[r²SCAN] BaIrPtS2O4 (C2): unit cell volume (18 atoms) = 319.8 Å³
[HSE06] LuTaN2O (Fmm2): unit-cell volume (Z = 8) = 487.4 Å³
[PET-OMAD-S+D3(BJ) (machine-learned potential)] HfH2S2 (C2/m): conventional cell volume = 166.5 Å³, number of formula units Z = 2
[MS0] SnHfO3 (R-3c): cell volume (hexagonal axes) = 404.4 Å³, number of atoms in the cell = 30
[PBEsol] In3Ga2AlN6 (Pmm2): unit cell volume = 157.5 Å³, number of atoms in the cell = 12, volume per atom = 13.13 Å³
[r2SCAN+rVV10] RbNa2VS4 (I-42m): unit cell volume = 418.9 Å³, number of atoms in the cell = 16
[r²SCAN] WTiC (I-4m2): unit-cell volume = 154.2 Å³, number of atoms in the cell = 12
[CHGNet 0.3.0 (machine-learned potential)] γ′-Ni3Ga: conventional cell volume (4 atoms) = 45.64 Å³
[PBE] Al3InO6 (R3): unit cell volume (hexagonal axes) = 292.1 Å³, number of formula units Z = 3, volume per atom = 9.736 Å³
[r²SCAN] Al5N3As2 (Cm): cell volume V (Z = 2) = 287.4 Å³
[r²SCAN] HfAsTe (Immm): volume of the conventional unit cell = 281.5 Å³, number of atoms in the cell = 12, volume per atom = 23.46 Å³
[HSE06] AgBSeS (Cc) (remark: doubtful: it relaxed to a cell whose proportions differ from the given one's by over 8%): cell volume V (16 atoms) = 375.1 Å³
[PBEsol] Pb4SSe2Te (F222) (remark: doubtful: it relaxed to a cell whose proportions differ from the given one's by over 8%): volume of the conventional unit cell = 932.0 Å³, number of formula units Z = 4, volume per atom = 29.13 Å³
[HSEsol] Ti3VMoN5 (R3m): cell volume (hexagonal axes) = 271.3 Å³, number of formula units Z = 3
[r²SCAN] YAgO (P4/nmm): cell volume (6 atoms) = 110.4 Å³
[PET-MAD-S 1.6 (machine-learned potential)] CaGa2P2 (R-3m): unit cell volume (hexagonal axes, 15 atoms) = 314.4 Å³